Simulation summary

Formula & Space group & System & Functional & Remark & Result \\
\hline
La$_{5}$Sb$_{3}$ (lanthanum antimonide) & No. 193 & gallium substitutional on antimony, sublattice concentration 1/12 & PBEsol & - & ΔE$_{sub}$ 1.89 eV \\
CaIr$_{2}$Al$_{9}$ intermetallic & No. 141 & - & r2SCAN & metallic, and in good metals electrons carry most of the heat & Pugh's ductility index (B/G) 2.20; speed of longitudinal sound waves 5.83 km s⁻¹; shear sound velocity 3.10 km s⁻¹; mean sound speed 3.46 km s⁻¹; T$_{D}$ 405 K; minimum lattice thermal conductivity 1.0 W/(m·K) \\
Si & - & antimony–sulfur defect pair (Sb$_{\mathrm{Si}}$–S$_{\mathrm{Si}}$) & r2SCAN & - & pairing energy for (S$_{\mathrm{Si}}$-Sb$_{\mathrm{Si}}$)$^{+}$ formed from S$_{\mathrm{Si}}^{0}$ + Sb$_{\mathrm{Si}}^{+}$ (> 0 is attractive) 0.86 eV \\
Nb2 Pd1 Se2 Te4 & No. 8 & - & r2SCAN & doubtful: it includes the strain energy of another functional's geometry & ΔH$_{f}$ -0.59 eV/atom \\